First-principles data

| compound | symmetry | functional | remark | result |
|---|---|---|---|---|
| KYTe2 | R-3m | r2SCAN + spin-orbit coupling | - | S (undoped, τ ∝ 1/DOS, 900 K) 464 μV K⁻¹ |
| β1-Cu₃Al | - | r2SCAN + spin-orbit coupling | The undoped crystal's own electrons and holes change the coefficient by 10 μV/K or more up to 10²¹ per cm³ at 300 K, up to 10²¹ at 600 K and up to 10²¹ at 900 K, and the second set's often at heavier doping and lower temperature too. Those values hang on the overlap, and on giving electrons and holes the same relaxation time. r2SCAN can close a real gap | S (undoped, τ ∝ 1/DOS, 300 K) -2 μV K⁻¹; S (undoped, τ ∝ 1/DOS, 600 K) -5 μV K⁻¹; S (undoped, τ ∝ 1/DOS, 900 K) -7 μV K⁻¹ |
| Hf₃Pd₄As₄ | #6 | r2SCAN + spin-orbit coupling | The undoped crystal's own electrons and holes change the coefficient by 10 μV/K or more up to 10²⁰ per cm³ at 300 K, up to 10²⁰ at 600 K and up to 10²¹ at 900 K, and the second set's often at heavier doping and lower temperature too. Those values, of which some even have their sign reversed, hang on the overlap, and on giving electrons and holes the same relaxation time. r2SCAN can close a real gap. HSE06 gives these bands no gap | S (undoped, τ ∝ 1/DOS, 300 K) 17 μV K⁻¹; S (undoped, τ ∝ 1/DOS, 600 K) 15 μV K⁻¹; S (undoped, τ ∝ 1/DOS, 900 K) 14 μV K⁻¹ |
| BiMgTeO₆ | #163 | r2SCAN + spin-orbit coupling | The undoped crystal's own electrons and holes change the coefficient by 10 μV/K or more up to 10²¹ per cm³ at 300 K, up to 10²¹ at 600 K and up to 10²¹ at 900 K, and the second set's often at heavier doping and lower temperature too. Those values hang on the overlap, and on giving electrons and holes the same relaxation time. r2SCAN can close a real gap. HSE06 gives these bands no gap | S (undoped, τ ∝ 1/DOS, 300 K) 2 μV K⁻¹; S (undoped, τ ∝ 1/DOS, 600 K) 12 μV K⁻¹; S (undoped, τ ∝ 1/DOS, 900 K) 25 μV K⁻¹ |
| Cu2ZnSiTeS3 | Cm | r2SCAN + spin-orbit coupling | The undoped crystal's own electrons and holes change the coefficient by 10 μV/K or more up to 10¹⁸ per cm³ at 900 K, and the second set's often at heavier doping and lower temperature too. Those values hang on the gap, and on giving electrons and holes the same relaxation time. r2SCAN usually makes a gap too narrow. HSE06 gives these bands a gap of 1.84 eV | S (undoped, τ ∝ 1/DOS, 600 K) -944 μV K⁻¹; S (undoped, τ ∝ 1/DOS, 900 K) -625 μV K⁻¹ |
| NdAgPb | #186 | r2SCAN + spin-orbit coupling | The undoped crystal's own electrons and holes change the coefficient by 10 μV/K or more up to 10²⁰ per cm³ at 300 K, up to 10²⁰ at 600 K and up to 10²⁰ at 900 K, and the second set's often at heavier doping and lower temperature too. Those values, of which some even have their sign reversed, hang on the overlap, and on giving electrons and holes the same relaxation time. r2SCAN can close a real gap. In the DFT code and without spin-orbit coupling, HSE06 gives these bands no gap | S (undoped, τ ∝ 1/DOS, 300 K) 35 μV K⁻¹; S (undoped, τ ∝ 1/DOS, 600 K) 54 μV K⁻¹; S (undoped, τ ∝ 1/DOS, 900 K) 41 μV K⁻¹ |
| Ca3Ge2P4 | P21/c | r2SCAN + spin-orbit coupling | The undoped crystal's own electrons and holes change the coefficient by 10 μV/K or more up to 10¹⁸ per cm³ at 900 K, and the second set's often at heavier doping and lower temperature too. Those values hang on the gap, and on giving electrons and holes the same relaxation time. r2SCAN usually makes a gap too narrow. HSE06 gives these bands a gap of 1.37 eV | S (undoped, τ ∝ 1/DOS, 600 K) 288 μV K⁻¹; S (undoped, τ ∝ 1/DOS, 900 K) 130 μV K⁻¹ |
| SrTe₂ | #140 | HSE06 + spin-orbit coupling | - | S (undoped, τ ∝ 1/DOS, 600 K) 649 μV K⁻¹; S (undoped, τ ∝ 1/DOS, 900 K) 444 μV K⁻¹ |
| inverse perovskite Sc₃InC | - | r2SCAN + spin-orbit coupling | The undoped crystal's own electrons and holes change the coefficient by 10 μV/K or more up to 10²⁰ per cm³ at 300 K, up to 10²⁰ at 600 K and up to 10²¹ at 900 K, and the second set's often at heavier doping and lower temperature too. Those values, of which some even have their sign reversed, hang on the overlap, and on giving electrons and holes the same relaxation time. r2SCAN can close a real gap. HSE06 gives these bands no gap | S (undoped, τ ∝ 1/DOS, 300 K) 22 μV K⁻¹; S (undoped, τ ∝ 1/DOS, 600 K) 16 μV K⁻¹; S (undoped, τ ∝ 1/DOS, 900 K) 7 μV K⁻¹ |
| Ag2CdSnS4 | Pc | HSE06 + spin-orbit coupling | - | S (undoped, τ ∝ 1/DOS, 900 K) -872 μV K⁻¹ |
| Sn₃As₂S₆ | #147 | HSE06 + spin-orbit coupling | - | S (undoped, τ ∝ 1/DOS, 600 K) 617 μV K⁻¹; S (undoped, τ ∝ 1/DOS, 900 K) 407 μV K⁻¹ |
| La2H5 | I41/amd | r2SCAN + spin-orbit coupling | The undoped crystal's own electrons and holes change the coefficient by 10 μV/K or more up to 10²¹ per cm³ at 300 K, up to 10²¹ at 600 K and up to 10²¹ at 900 K, and the second set's often at heavier doping and lower temperature too. Those values, of which some even have their sign reversed, hang on the overlap, and on giving electrons and holes the same relaxation time. r2SCAN can close a real gap. HSE06 gives these bands no gap | S (undoped, τ ∝ 1/DOS, 300 K) 18 μV K⁻¹; S (undoped, τ ∝ 1/DOS, 600 K) 19 μV K⁻¹; S (undoped, τ ∝ 1/DOS, 900 K) 14 μV K⁻¹ |
| AgBi₂Se₃Cl | #11 | HSE06 + spin-orbit coupling | - | S (undoped, τ ∝ 1/DOS, 600 K) -596 μV K⁻¹; S (undoped, τ ∝ 1/DOS, 900 K) -358 μV K⁻¹ |
| W₂Se₃S | #187 | HSE06 + spin-orbit coupling | - | S (undoped, τ ∝ 1/DOS, 600 K) -498 μV K⁻¹; S (undoped, τ ∝ 1/DOS, 900 K) -370 μV K⁻¹ |
| CrB-type VB | - | r2SCAN + spin-orbit coupling | The undoped crystal's own electrons and holes change the coefficient by 10 μV/K or more up to 10²¹ per cm³ at 300 K, up to 10²¹ at 600 K and up to 10²¹ at 900 K, and the second set's often at heavier doping and lower temperature too. Those values, of which some even have their sign reversed, hang on the overlap, and on giving electrons and holes the same relaxation time. r2SCAN can close a real gap. HSE06 gives these bands no gap | S (undoped, τ ∝ 1/DOS, 300 K) -6 μV K⁻¹; S (undoped, τ ∝ 1/DOS, 600 K) -8 μV K⁻¹; S (undoped, τ ∝ 1/DOS, 900 K) -10 μV K⁻¹ |
| CdO | Fm-3m | r2SCAN + spin-orbit coupling | The undoped crystal's own electrons and holes change the coefficient by 10 μV/K or more up to 10¹⁹ per cm³ at 300 K, up to 10²⁰ at 600 K and up to 10²¹ at 900 K, and the second set's often at heavier doping and lower temperature too. Those values, of which some even have their sign reversed, hang on the gap, and on giving electrons and holes the same relaxation time. r2SCAN usually makes a gap too narrow. HSE06 gives these bands a gap of 0.88 eV | S (undoped, τ ∝ 1/DOS, 300 K) -117 μV K⁻¹; S (undoped, τ ∝ 1/DOS, 600 K) -77 μV K⁻¹; S (undoped, τ ∝ 1/DOS, 900 K) -64 μV K⁻¹ |